- tetragonal BaSrCa2Rh (#123): DFT (r2SCAN) Ba 5p orbital occupancy per atom 6.0, mean energy of the filled barium 5p states measured from the Fermi level -13.67 eV, Rh 4d orbital occupancy per atom 9.1, mean energy of the filled rhodium 4d states measured from the Fermi level -1.74 eV
- tetragonal LaYV2O8 (#119), pressure: 3 GPa: DFT (r2SCAN) (remark: without LO-TO splitting) maximum zone-center phonon frequency (no LO-TO splitting) 925 cm⁻¹
- tetragonal Ba2AgGa4Ge3 (#115): DFT (r2SCAN) shortest Ga–Ge distance 2.62 Å, shortest Ag–Ga distance 2.69 Å, shortest Ba–Ga distance 3.51 Å
- rhombohedral Sc4RhCu2Pb (#166): PET-OMat-S (machine-learned potential) average volume per atom 19.0 Å³/atom
- wurtzite-derived Mg2PN3, copper incorporated on the magnesium sublattice: r²SCAN with HSE06 band edges charge-state transition level (+/0) referenced to the VBM 0.44 eV, donor ionization energy (+/0) 4.63 eV, acceptor ionization energy (0/-) 1.79 eV, charge-state transition level (0/-) under the CBM 3.27 eV
- LaNi2Al9 (P6/mmm): DFT (r2SCAN) average volume per atom 17.2 Å³/atom
- monoclinic zirconium dioxide (#14), carbon incorporated on the oxygen sublattice neighboring lanthanum incorporated on the zirconium sublattice: PBE0 (remark: the host may rearrange around C_O–La_Zr(+5); C_O–La_Zr(+5) may not be converged) charge-state transition level (5+/3+) referenced to the VBM 2.98 eV
- orthorhombic SrSn3Se4 (#65): r²SCAN+rVV10 ΔEf -0.89 eV per atom
- Zn3HgSn8 (Pm-3m): optB88-vdW average volume per atom 26.9 Å³/atom
- tetragonal ZnCd2HgS4 (#111): rev-vdW-DF2 average volume per atom 24.5 Å³/atom
- monoclinic ordered FeSe0.5S1.5 (#6): DFT (r2SCAN) (remark: signs depend on the cell's orientation) electro-optic coefficient r51 -0.24 pm/V, electro-optic coefficient r53 -0.19 pm/V, electro-optic coefficient r42 -0.13 pm/V, electro-optic coefficient r33 -0.09 pm/V
- Be2SiC2 (P42/nmc): DFT (r2SCAN) elastic shear modulus 204 GPa, Young's modulus E 456 GPa
- trigonal Bi2B9S9 (#164): hybrid DFT (HSE06) computed smallest direct gap 0.63 eV
- trigonal Gd2SnI2 (#164), at 600 kelvin: r²SCAN+rVV10 a-axis lattice thermal conductivity of a single 100 nm grain 1.9 W m-1 K-1, intragrain lattice thermal conductivity along b for a grain size of 100 nm 1.9 W m-1 K-1, lattice thermal conductivity along the c axis within a single 100 nm grain 0.24 W m-1 K-1
- orthorhombic GaB2Sb3 (#44): DFT (r2SCAN) average volume per atom 21.3 Å³/atom
- Ge in place of Ga or In at the interface of In0.25Ga0.75As on GaAs(001), 1.56×10¹⁴ per cm²: DFT (r2SCAN) ΔE (substituting for Ga in bulk GaAs, relative to the main interface site) 0.04 eV, energy change on moving the impurity from the main interface site to the Ga site in the 7th atomic layer of GaAs 0.04 eV, relative energy (substituting for Ga in atomic layer 3 of GaAs, vs. main interface site) 0.00 eV, energy change on moving the impurity from the main interface site to the Ga site in the first atomic layer of GaAs 0.00 eV, energy at the Ga site in the second atomic layer of In0.25Ga0.75As relative to the main interface site 0.00 eV, ΔE (substituting for Ga in bulk In0.25Ga0.75As, relative to the main interface site) -0.04 eV
- monoclinic K2NaH3F6 (#12): DFT (r2SCAN) effective mass of electrons 0.64 m₀
- BiPSe3 (R3m), at 3 GPa: DFT-LDA lowest zone-center optical phonon frequency (negative if imaginary) 67.76 cm⁻¹
- tetragonal Mn6FeSnN2 (#123): DFT (r2SCAN) relative change in magnetic moment per unit volumetric strain, (dM/M)/(dV/V) 0.62, hydrostatic bulk modulus 126 GPa
- double perovskite Sr2TbRuO6: hybrid DFT (HSE06) (remark: 4f levels left out) computed band-gap energy 2.40 eV
- orthorhombic Tl2Ni3Se4 (#69), at 300 kelvin: DFT (r2SCAN) median group speed of heat-carrying modes in the direction of poorest heat conduction 0.50 km/s, median relaxation time of heat-carrying phonons along the lowest-κ direction 2.6 ps
- rhombohedral Sr2Ir3Rh (#166), neutral strontium vacancy, 24-atom host supercell: r²SCAN+SOC density of states within about 0.4 eV of the Fermi energy 0.931 states/eV per atom
- L12 Pt3In (Pm-3m), Ge substituting for In, 1 in 8: DFT (r2SCAN) energy of substitution 0.77 eV
- monoclinic Cs2WO2F4 (#12): hybrid DFT (HSE06) average volume per atom 20.0 Å³/atom
- trigonal La3Ga3Al2SnO14 (#150): hybrid DFT (HSE06) computed band-gap energy 5.54 eV
- orthorhombic Ca2InPN4 (#31): DFT (r2SCAN) calculated density 4.09 g/cm3, energy above the lowest-energy combination of other phases 158 meV/atom, cohesive energy 4.50 eV per atom
- GaAs (100) covered by SiO2 (001) (I-42d): r²SCAN+rVV10 shortest film–substrate distance 1.85 Å
- HfZrTi2Sb2 (I4mm): DFT (PBEsol) incompressibility 129 GPa
- monoclinic Fe3PdSb8 (#10): DFT (r2SCAN) ⟨q_Bader⟩(Fe) 0.05 e, ⟨q_Bader⟩(Pd) -0.48 e, ⟨q_Bader⟩(Sb) 0.04 e
- NaLi2As (R3m): PET-OMat-S (machine-learned potential) lowest zone-center optical phonon frequency (negative if imaginary) 97.74 cm⁻¹, κl,avg (300 K) 2.086 W m-1 K-1, phonon thermal conductivity perpendicular to the c-axis at 300 K 2.530 W m-1 K-1, κL along the c axis at 300 K 1.196 W m-1 K-1, isotopically pure lattice thermal conductivity κ_pure at 300 K, averaged over x, y and z 2.090 W m-1 K-1
- Sc2SeSF2 (P21/m), 4 + 4 superlattice: PET-MAD-S 1.6 (machine-learned potential) average volume per atom 14.5 Å³/atom
- R-niobium(V) oxide: DFT (r2SCAN) elastic tensor component C11 290 GPa, elastic tensor component C12 160 GPa, elastic tensor component C13 91.4 GPa, elastic tensor component C22 317 GPa, elastic tensor component C23 63.6 GPa, elastic tensor component C33 233 GPa